According to LDA, Zr₃TiN₂ [Pm, monoclinic] has a unit cell volume of 87.42 Å³ and a number of formula units Z of 1.
At the r2SCAN level, ZrTiSi₄ [Amm2, orthorhombic] shows a unit-cell volume (12 atoms) of 185.7 Å³ and a volume per atom of 15.48 Å³.
According to PBEsol, MnFe₂Co₂Ni₇ [P4̄m2, tetragonal] has a conventional cell volume of 128.6 Å³ and a number of formula units Z of 1.
At the r2SCAN level, Hg3Zn5S6Te2 [P3m1] shows a cell volume of 385.6 Å³ and a number of formula units Z of 1.
According to PBEsol, NaCl-type GaSb has a conventional cell volume (Z = 4) of 184.6 Å³ and a volume per atom of 23.07 Å³.
At the r2SCAN level, Tm₃S₄ [Cmmm, orthorhombic] shows a unit-cell volume (Z = 2) of 317.2 Å³.
According to r2SCAN, alpha′-Ag₃In [Pm3̄m, cubic] has a unit cell volume (4 atoms) of 73.48 Å³.
According to r2SCAN, Hf₃N₄ [Cmcm, orthorhombic] has a volume of the conventional unit cell of 332.4 Å³, a number of formula units Z of 4 and a volume per atom of 11.87 Å³.
According to r2SCAN, Fe2CuGe [P4/mmm] has a unit-cell volume of 246.8 Å³ and a number of formula units Z of 5.
According to r2SCAN, Ag₂Ca(CO₃)₂ [R3̄, rhombohedral] has a volume of the conventional unit cell (hexagonal axes) of 412.8 Å³ and a number of atoms in the cell of 33.
According to r2SCAN, Be4AlC2N [P3m1] has a conventional cell volume (8 atoms) of 61.52 Å³ and a volume per atom of 7.690 Å³.
At the PBE level, SnGe₂Se₃ [C2/m, monoclinic] shows a cell volume of 586.6 Å³, a number of atoms in the cell of 24 and a volume per atom of 24.44 Å³.
At the r2SCAN level, rhombohedral KO₃I shows a unit cell volume (hexagonal axes) of 264.5 Å³ and a number of formula units Z of 3.
According to r2SCAN, IrPt [P4/mmm, tetragonal] has a unit cell volume of 29.48 Å³ and a number of formula units Z of 1.
At the r2SCAN level, Y₄Co₂Ga₅ [P2/m, monoclinic] shows a volume of the conventional unit cell of 223.5 Å³ and a number of formula units Z of 1.
At the r2SCAN level, Tl2MgF4 [I4/mmm] shows a conventional cell volume (14 atoms) of 228.5 Å³.